Crystal & Symmetry & Functional & Result \\
\hline
Al3NP2 & P3m1 & DFT-LDA & conventional cell volume (6 atoms) 98.83 Å³ \\
3C-SiC & F-43m & DFT-LDA & volume of the conventional unit cell 81.62 Å³; number of atoms in the cell 8 \\
Ni3Sb2PBr & C2 & GGA-PBEsol & volume of the unit cell (Z = 4) 480.5 Å³; volume per atom 17.16 Å³ \\
Ge3Sn & P-4m2 & GFN1-xTB (tight binding) & volume of the conventional unit cell 104.3 Å³; number of atoms in the cell 4 \\
CaMgNi$_4$ & F$\bar{4}$3m, no. 216 & r2SCAN meta-GGA & cell volume 333.9 Å³; number of formula units Z 4 \\
ZrNb3 & Immm & r2SCAN meta-GGA & unit cell volume (8 atoms) 153.1 Å³; volume per atom 19.14 Å³ \\
Sc$_3$BiAsO & P2$_1$/m, no. 11 & r2SCAN meta-GGA & unit cell volume (12 atoms) 264.1 Å³ \\
In$_4$AlAs$_3$Sb$_2$ & Imm2, no. 44 & r2SCAN meta-GGA & unit cell volume 597.1 Å³; number of formula units Z 2; volume per atom 29.86 Å³ \\